Simulation summary

## Ti5Si3(10-10) [P6_3/mcm] on V3Sb(100) [Pm-3n]
r2SCAN+rVV10 results
work of separation: 4.20 J/m²
shortest distance across: 2.34 Å
contact potential: 0.30 eV

## Al2IrRh (space group P4/mmm, #123)
r²SCAN results
interband ε2 (0.5 eV): 18
interband ε2 (0.75 eV): 24
interband ε2 (1 eV): 27
interband ε2 (1.25 eV): 25
interband ε2 (1.5 eV): 18
interband ε2 (2 eV): 13

## Ti2HfGe (space group Cmcm, #63)
r²SCAN results
electrons per atom (filled shells, Hf 5d): 3.1
band centre from the Fermi level (filled shells, Hf 5d): -1.95 eV
electrons per atom (filled shells, Ti 3d): 2.9
band centre from the Fermi level (filled shells, Ti 3d): -1.22 eV
electrons per atom (filled shells, Ge 4s): 1.3
band centre from the Fermi level (filled shells, Ge 4s): -9.12 eV

## SnCa2Se3 (space group Immm, #71)
r2SCAN+rVV10 results
electron density of states mass: 0.75 m_e
effective density of conduction states at 300 K: 1.6e+19 per cm³
distance to the next conduction band: 0.58 eV
hole mass: 0.31 m_e
hole density of states mass: 1.4 m_e
effective density of valence states at 300 K: 4.4e+19 per cm³

## C15 Mo2Zr (space group Fd-3m, #227)
vdW-DF2 results
net moment: 0.00 μB/atom

## RhCaSi (space group P4/nmm, #129)
optB88-vdW results
density of states within about 0.4 eV of the Fermi level: 0.538 states/eV per atom

## Ir7Lu4Ge6 (space group Im-3m, #229)
PBEsol + spin-orbit coupling results
plasma energy: 2.5 eV
root mean square Fermi speed: 0.33 ×10⁶ m/s
states of both spins at Fermi level: 0.37 per eV per atom
electron phonon coupling lambda: 0.25
transport electron phonon coupling: 0.28
phonon energy below which half of the transport coupling lies: 16 meV

## Ti4Ni4Si7 (space group I4/mmm), (501) surface, no spin
r²SCAN results
surface energy: 2.02 J/m2

## Pd3SnO5 (space group Pmmm)
r2SCAN+rVV10 results
remark: the magnetic order is undecided
largest atomic moment: 0.38 μB
magnetisation: 0.09 T
size of the spin polarisation at Fermi level: 34 %
lead of parallel spins over the best other order: 0.0 meV per magnetic atom

## VMo2 (space group C2/m)
r²SCAN results
width of hyperbolic range: 0.00 eV
mean interband ε2 from 800 to 2500 nm: 47

## SnZnMg2 (space group P4/mmm, #123)
r²SCAN results
colour CIELAB (L*): 90
colour CIELAB (a*): -4
colour CIELAB (b*): -3
colour CIELAB (C*): 5

## Ti2NbC3 (space group Pnma)
r²SCAN results
bulk modulus: 281 GPa